Computed values

Task: estimate the r2SCAN+rVV10 result for spinel MgEr2Se4.
Answer: E_form -1.98 eV/atom

Task: estimate the r2SCAN+rVV10 with HSE06 band edges result for the HfSSe/WTe2 vdW heterojunction (remark: unreliable, as it has next to no gap; this method failed a lab check: barrier for holes).
Answer: valence-band offset (WTe2 minus HfSSe) 1.37 eV

Task: estimate the r2SCAN+D3(BJ)-ATM result for Ca_{Zn} in kesterite copper zinc germanium sulfide in I-4 (on 1 of 5 sublattice sites).
Answer: substitutional energy -1.84 eV

Task: estimate the DFT (r2SCAN) result for Ni2Mo in Cmcm.
Answer: E_form -0.05 eV/atom

Q: What does r2SCAN shifted to the HSE06 gap give for LaAsO3 in R3m?
A: The RI (long-wavelength limit) is 1.80, the ε_inf is 3.24, the refractive index at 589 nm is 1.84, the birefringence in the long-wavelength limit is 0.053, the 589 nm birefringence is 0.057 and the Abbe value is 33.

Q: What does DFT (r2SCAN) give for GaAg2CsF6 in R-3?
A: The r2SCAN band gap before spin-orbit correction is 2.81 eV.

Task: estimate the r2SCAN+rVV10 result for CuIrGa2 in Fm-3m (on the lattice of LiIrGa2).
Answer: average DOS within approximately ±0.2 eV of the Fermi level 0.376 states/eV per atom and average Fermi velocity 8.409 10⁵ m/s

Task: estimate the hybrid DFT (HSE06) result for Al2BeSiN4 in I-42m.
Answer: calculated band gap 4.71 eV